First-principles data

1. montroydite (HgO): DFT-r2SCAN (remark: without LO-TO splitting) highest optical phonon frequency at Γ 573 cm-1